Calculated properties

[hybrid DFT (HSE06)] monoclinic Zr₃OS₅ (Cm): complexity factor of the electrons in HSE06 = 2.5, electron mass in HSE06, in the lightest direction = 0.29 mₑ, electron mass in HSE06, in the heaviest direction = 6.19 mₑ, least vertical distance from the electrons' band to the next, near its edge, in HSE06 = 0.39 eV, assured complexity factor of the electrons in HSE06 = 2.5, assured density-of-states mass of the electrons in HSE06 = 1.38 mₑ